formula & functional & remark & refractive index n at λ = 633 nm \\
\hline
amorphous In–Sn–Zn–O (26.7 at.% In, 8.2 at.% Sn, 4.3 at.% Zn and 60.8 at.% O) & r2SCAN with HSE06's shift & a learned potential made the glass & 2.137 \\
amorphous In67Sn33 oxide & r2SCAN with HSE06's shift & a learned potential made the glass & 2.125 \\
amorphous Zn52Sn42Mg6 oxide & r2SCAN with HSE06's shift & a learned potential made the glass & 2.043 \\